First-principles data

| Compound | Symmetry | Theory | Remark | Net moment [μB per atom] |
|---|---|---|---|---|
| YCr(PO4)2 | P-3m1 | r2SCAN+U | - | 0.00 |
| SnGeSiS6 | P1 | r2SCAN+rVV10 | - | 0.00 |
| ZrNb9 | P4/m | r²SCAN | - | 0.00 |
| Sc2SeS2 | P-3m1 | HSE06+D3 | - | 0.00 |
| Sr2Ru2O7 | Fd-3m | r²SCAN | - | 0.02 |
| Tl3La2NpSe6 | C2/m | r2SCAN+rVV10 | - | 0.00 |
| LiCr2Re2F15 | C2/c | r2SCAN+U | - | 0.00 |
| MgRu2O8 | P1 | r2SCAN+rVV10 | - | 0.18 |
| FeCo2Al4 | I4/mmm | SCAN | doubtful | 0.03 |
| Pb2TiO6 | Pbcn | r²SCAN | - | 0.00 |
| FrOsF6 | R-3m | HSE06 | - | 0.38 |
| Pd2IrSiTe2 | Pnma | r²SCAN | - | 0.00 |